Calculated properties

La4PTe2O (P2/m) was studied in r²SCAN, where its bulk modulus B equals 71 GPa.
NiSb2 (Pnnm, no. 58) was studied in r²SCAN, where its shear modulus equals 48.8 GPa, its E-modulus equals 125 GPa, its Poisson ratio equals 0.28, its density equals 7.92 g/cc, its bulk modulus (K) equals 95.9 GPa and its universal anisotropy index A^U equals 0.96. When it is measured, the density is 8.01 g/cm³ (marcasite, 298 K).
Cu2Pt8Sb (C2/m, no. 12) was studied in r²SCAN, where its V/N equals 15.2 A^3/atom.
BaB12H12 (P31c, no. 159) was studied in r²SCAN, where its average Bader charge of Ba equals 1.62 e, its average Bader charge of B equals 0.50 e and its average Bader charge of H equals -0.64 e.
Within HSE06, Ga2FeCl8 (C2/c, no. 15) is found to have a calculated direct band gap of 3.90 eV.
Within r²SCAN, Al4Ga2Zn5 (C2/m, no. 12) is found to have a C44 of 27.6 GPa, a C55 of 18.0 GPa, a C66 of 18.1 GPa, a C15 of 13.5 GPa, a C25 of 4.3 GPa and a C35 of 6.0 GPa.
Within r²SCAN+rVV10, a hexagonal WSe2 (0001)/rhombohedral Bi2Te3 (0001) stack is found to have a work of separation of 0.26 J m-2, a closest atomic contact across the interface of 3.64 Å and an interface dipole potential of 0.00 eV.
Within r²SCAN+rVV10 shifted to the HSE06 gap, Ba2SiSe4 (P21/c) is found to have a direct-transition absorption onset at α = 1 × 10⁴ cm⁻¹ of 3.25 eV, a calculated blueshift of the absorption onset from the bandgap of 0.11 eV, a direct-transition absorption onset at α = 10 × 10⁴ cm⁻¹ of 3.72 eV, a 589 nm absorption coefficient due to k-conserving transitions of 0.00 per μm and an ideal solar cell efficiency η (thickness L = 0.5 μm, direct absorption) of 2.6 %.
Within r²SCAN, ordered Sc0.2Al0.8N (Imm2, no. 44) is found to have a bulk modulus B of 195 GPa.
Within r²SCAN with HSE06 band edges, Zn on the Ga site in spinel Ga2ZnO4 (remark: further charges may be stable) is found to have a number of singly occupied orbitals in the 0 charge state of 1 and a number of singly occupied orbitals in the -1 charge state of 0.00.
Within r²SCAN, YIrP (I41md) is found to have a C_abs/V of a small sphere in water (400–700 nm) of 19 μm²/μm³ and a C_abs/V of a small sphere in water (700–1350 nm) of 7.2 μm²/μm³.
InBi2O4F (I-4m2, no. 119) was studied in r²SCAN, where its formation enthalpy equals -1.63 eV per atom.
SnHf3Ba4O12 (P4/mmm, no. 123) was studied in M06-2X, where its calculated direct band gap equals 8.606 eV.
K2Ta3WO12 (R-3m) was studied in r²SCAN, where its (ρλ)_max (worst transport axis) equals 134 ×10⁻¹⁶ Ω m² and its transport spin polarization P_t equals -100 %.
Within MS-B86bl, Mg6CuGa2 (P-62m) is found to have a formation enthalpy of -0.12 eV per atom.
Sr3BN3 (P4/mmm) was studied in HSE06 + SOC, where its equilibrium electron-hole pair density of the undoped crystal at 900 K equals 2.1e+16 cm^-3.
Ba4Sb2O (I4mm, no. 107) was studied in r²SCAN+rVV10, where its formation enthalpy equals -1.81 eV per atom.
Within r²SCAN, AgTa3Si (Cm, no. 8) is found to have a density of 13.40 g/cc, a signed distance to the hull of all other phases (positive above) of 103 meV atom⁻¹, a crystal binding energy relative to isolated atoms of 6.56 eV per atom and a density of states at the Fermi level of 0.55 per eV per atom.
Within r²SCAN+rVV10, F-43m BN(110) on P-43n Ag3PO4(110) is found to have a work of separation of 1.11 J m-2, a closest atomic contact across the interface of 1.48 Å and an interface dipole potential of 0.34 eV.
SrNiRuGe2 (I-4m2) (+0.8% biaxial strain in the (100) plane) was studied in r²SCAN, where its DOS near E_F (about ±0.2 eV) equals 0.326 states/eV per atom, its strain energy E_s equals 0.980 meV atom⁻¹ and its ⟨σ_∥⟩ (tension positive) equals 1.127 GPa.
Within CHGNet 0.3.0 (machine-learned potential), TaAu5 (C2/m) (+3% biaxial strain in the (001) plane, other dimensions held) (remark: doubtful: it relaxed to a cell whose proportions differ from the given one's by over 8%) is found to have a lowest optical-branch frequency at the BZ center (negative for an imaginary mode) of 13.93 cm^-1.
Within HSE06, KCmO2 (R-3m) is found to have a calculated band gap of 4.03 eV.
Within r²SCAN, Al4CoNa (Pmma, no. 51) is found to have a calculated band gap of 0.00 eV.
Within r²SCAN, Ni8Fe (I4/mmm, no. 139) is found to have a net spin moment of 0.96 μ_B/atom.
Within r²SCAN-L, Mo7Nb (P4/mmm, no. 123) (sheared by +1.2% between the [100] and [001] axes) is found to have a DOS near E_F (about ±0.2 eV) of 0.547 states/eV per atom.
Within HSE06, NbTaLa2O8 (Cm, no. 8) is found to have a formation enthalpy of -3.35 eV per atom.
Al4PtRh3 (Pmmm, no. 47) (at 3 GPa) was studied in r²SCAN, where its lowest optical-branch frequency at the BZ center (negative for an imaginary mode) equals 99.66 cm^-1.
Within r²SCAN+rVV10, CaCs2At2Cl2 (I4/mmm, no. 139) is found to have a Ca quadrupolar coupling magnitude of 0.841 MHz, a Ca NQR frequency ν_NQR (highest line) of 0.180 MHz, an At-site V_zz of 18.2 ×10²¹ V/m², an electric field gradient asymmetry η at the astatine nucleus of 0.00, a Cl-site V_zz of 4.07 ×10²¹ V/m² and an electric field gradient asymmetry η at the chlorine nucleus of 0.24.
Within r²SCAN, SrCrZr2N4 (Cmcm) is found to have a density of states at the Fermi level of 0.31 per eV per atom.
Within GGA-PBEsol, Al2B3P4Sb (R3m, no. 160) (at the lattice parameters of Al2B3P4As) (remark: doubtful: the gap is so narrow that the bands may be crossed or inverted) is found to have a calculated band gap of 0.05 eV.
Within r²SCAN+rVV10, a-Hf0.51Al0.49O0.95N0.54 (remark: a learned potential made the glass) is found to have a density of 7.26 g/cc.
Ga4P3As (R3m) was studied in GGA-PBEsol (remark: doubtful), where its static dielectric constant equals 13.2.